Calculated properties

Compound; Space group; Functional; Specific heat (300 K) [J/(g K)]
Sc6MoO12; R-3, #148; DFT-r2SCAN; 0.651
RuIn3; P42/mnm, #136; DFT-r2SCAN; 0.217
YAP (YAlO3); -; DFT-r2SCAN; 0.559
ScAlN2; Pmc21; DFT-r2SCAN; 0.684